Simulation summary

crystal  symmetry  case  functional  remark  result
SrCaRh4Sn4  Cmmm  -  HSE  -  lowest zone-center optical phonon frequency (negative if imaginary) 54.66 cm⁻¹
tetragonal BaCa3Se4  P4/mmm, #123  pressurized to 2 GPa  GGA-PBEsol  -  lowest zone-center optical phonon frequency (negative if imaginary) 44.74 cm⁻¹; ⟨ε∞⟩ 5.904; long-wavelength refractive index n∞ averaged over polarisation directions 2.430; optical birefringence (extraordinary minus ordinary) 0.003
3R-NbSe2  R3m  -1% uniaxial strain along [11-20]  rVV10  -  lowest zone-center optical phonon frequency (negative if imaginary) 123.2 cm⁻¹
orthorhombic InGa3PSb3  Pmm2, #25  -  HSE  -  lowest zone-center optical phonon frequency (negative if imaginary) 42.39 cm⁻¹
Hg2OTe  I-42d  -  HSE  -  lowest zone-center optical phonon frequency (negative if imaginary) 21.10 cm⁻¹
NiRu2Cu5  Pmmm  -  PET-OMat-S (machine-learned potential)  -  lowest zone-center optical phonon frequency (negative if imaginary) 68.88 cm⁻¹
tetragonal CoIn2  I4/mcm, #140  -  HSE  doubtful  lowest zone-center optical phonon frequency (negative if imaginary) 17.86 cm⁻¹
tetragonal Ti4TaCo3  P4/mmm, #123  -  HSE  -  lowest zone-center optical phonon frequency (negative if imaginary) 72.45 cm⁻¹
Ti6O  P-31m  +3.6% uniaxial strain along [0001], other dimensions held  r²SCAN  -  lowest zone-center optical phonon frequency (negative if imaginary) 145.1 cm⁻¹
tetragonal Sr2MnSnO6  I4/m, #87  (001) biaxial strain, ε = -1.2%  GGA-PBEsol  -  lowest zone-center optical phonon frequency (negative if imaginary) 82.84 cm⁻¹
monoclinic C6H4N2Se  P2_1/c, #14  pressurized to 1.5 GPa  PET-OMAD-S+D3(BJ) (machine-learned potential)  -  lowest zone-center optical phonon frequency (negative if imaginary) 30.21 cm⁻¹
rhombohedral Li2NbPO6  R-3, #148  -  r²SCAN  -  lowest zone-center optical phonon frequency (negative if imaginary) 61.49 cm⁻¹
orthorhombic V2Al  Cmcm, #63  +3% (010) biaxial strain, out-of-plane dimension fixed  GGA-PBEsol  -  lowest zone-center optical phonon frequency (negative if imaginary) 137.4 cm⁻¹
tetragonal CaLiSn  I4/mmm, #139  at the lattice parameters of CaLiBi  PET-OMAD-S (machine-learned potential)  -  lowest zone-center optical phonon frequency (negative if imaginary) 59.84 cm⁻¹
BaAuNiAs2  I-4m2  -  GGA-PBEsol  -  lowest zone-center optical phonon frequency (negative if imaginary) -35.60 cm⁻¹
Ga5PAs4  I-4m2  +1.6% biaxial strain in the (001) plane  GGA-PBEsol  -  lowest zone-center optical phonon frequency (negative if imaginary) 61.20 cm⁻¹
cubic Au3AsSe4  P-43m, #215  -  PET-MAD-S 1.6 (machine-learned potential)  -  lowest zone-center optical phonon frequency (negative if imaginary) -41.77 cm⁻¹
GaAl2As3  P63mc  -  r²SCAN  -  lowest zone-center optical phonon frequency (negative if imaginary) 41.12 cm⁻¹; κl,avg (300 K) 43.41 W/mK; lattice thermal conductivity perpendicular to the c axis at 300 K 49.48 W/mK; κL,c(300 K) 31.27 W/mK; average lattice thermal conductivity of the isotopically pure crystal at 300 K 43.99 W/mK
AgGaGeSeS3  P1  on the lattice of NaGaGeSeS3  r²SCAN  -  lowest zone-center optical phonon frequency (negative if imaginary) 40.69 cm⁻¹; ⟨ε∞⟩ 5.867; long-wavelength refractive index n∞ averaged over polarisation directions 2.422
tetragonal RuAl2  I4/mmm, #139  -  MACE-MPA-0 (machine-learned potential)  -  lowest zone-center optical phonon frequency (negative if imaginary) 228.5 cm⁻¹
rhombohedral PtN2O2  R-3m, #166  pressurized to 2 GPa  HSE06+D3  -  lowest zone-center optical phonon frequency (negative if imaginary) 65.78 cm⁻¹
hexagonal CrIr5  P-62m, #189  -  r²SCAN  -  lowest zone-center optical phonon frequency (negative if imaginary) 125.5 cm⁻¹
MgTi2O4  Fd-3m  +2% uniaxial strain along [001], other dimensions held  HSE  -  lowest zone-center optical phonon frequency (negative if imaginary) -119.2 cm⁻¹
tetragonal TaTi3C2N2  I4/mmm, #139  -  PET-OMAD-S (machine-learned potential)  -  lowest zone-center optical phonon frequency (negative if imaginary) 168.4 cm⁻¹